Calculated properties

P42/mnm MoO2(001) on Ia-3 Lu2O3(100) by r2SCAN+rVV10 (remark: this method failed a lab check: work of separation) => separation work 1.76 J/m2
LiInSi (F4̄3m) by r2SCAN => r2SCAN band gap without spin-orbit coupling 0.40 eV
Rh₄Si₅ (P2₁/m) by r2SCAN => average Rh Bader charge -1.02 e, average Si Bader charge 0.81 e
Pb₃SnTe₄ (P4/mmm) by r2SCAN, of the electrons alone, at long wavelengths => optical anisotropy Δn 0.054, real part of the refractive index 5.314
Chevrel phase LuMo₆S₈ by r2SCAN => EFG Vzz (Lu) -26.4 ×10²¹ V/m², η of the EFG at Lu 0.00, unsigned quadrupole coupling constant (QCC) of Lu 2232 MHz, max. NQR freq. (Lu) 478 MHz, EFG Vzz (Mo) 3.86 ×10²¹ V/m², η of the EFG at Mo 0.65
NiScGaO4 (Imma) by r2SCAN+U => formation energy relative to the convex hull 29 meV atom⁻¹, ρ 5.20 g cm⁻³
CaY (P3̄m1) by r2SCAN => real permittivity ε′ at 633 nm -5.9, imaginary part of the dielectric function at 633 nm 15
RbNiRuCl₆ (P312) by r2SCAN+U+rVV10 => nearest-neighbour Ru–Cl distance 2.37 Å, nearest-neighbour Ni–Cl distance 2.40 Å, nearest-neighbour Rb–Cl distance 3.23 Å
orthorhombic Ta₃S₂ (010) with a tetragonal Sn (100) overlayer by r2SCAN+rVV10 => separation work 0.453 J/m2, minimum atom–atom distance between film and substrate 2.89 Å, work function of Sn minus that of Ta₃S₂ -0.828 eV
Gd₃S₂F₄ (I4/mmm), -3% [001] uniaxial strain by r2SCAN => spin polarization near EF -92.27 %, maximum spin magnetic moment on a single atom 6.681 μB
cubic CdTe (110) with a cubic Pd (110) overlayer by r2SCAN+rVV10 => minimum atom–atom distance between film and substrate 2.60 Å, interface dipole (ID) 0.635 eV
Ta₂WMoN₄ (P2/m) by r2SCAN+rVV10 => average DOS within approximately ±0.4 eV of the Fermi level 0.379 states/eV per atom
Ba₂TiSnO₆ (P4/mmm) by HSE06 => length of lattice vector a 5.718 Å, lattice parameter c 4.064 Å, ρ 6.714 g cm⁻³, average nearest-neighbour interatomic distance 2.165 Å, mean nearest-neighbour (NN) distance of barium for a coordination number of 12 2.864 Å
Au₂P₃ (C2/m) by r2SCAN => 450 nm reflectance 45 %, 550 nm reflectance 45 %, 633 nm reflectance 44 %, 650 nm reflectance 44 %
laihunite (Fe₃Si₂O₈) by r2SCAN+U => Neel temperature 128 K, mean-field transition temperature TMF 280 K, paramagnetic Curie–Weiss temperature -347 K; vs measured: Néel temperature = 160 K (laihunite, M2 sheets; M1 iron orders only below 80 K)
Sr2Pt3AgAs4 (P-4m2) by r2SCAN => intraband plasma frequency 3.91 eV, rms band velocity at the Fermi level 6.86 ×10⁵ m/s, resistivity–mean free path product (ρλ) 22.8 ×10⁻¹⁶ Ω m², lowest Drude plasma frequency 2.71 eV, maximum Drude plasma frequency 4.39 eV, ρ × λ (best axis) 18.2 ×10⁻¹⁶ Ω m²